DFT results

compound  symmetry  theory  net magnetic moment [μB/atom]
Lu₃O₃N  Cmcm  r2SCAN+rVV10  0.00
RuAsTe  P21/c  r2SCAN  0.00
Sr2MgMn2Bi2O2  I4/mmm  r2SCAN  0.00
NbRu3B  Pm-3m  r2SCAN  0.00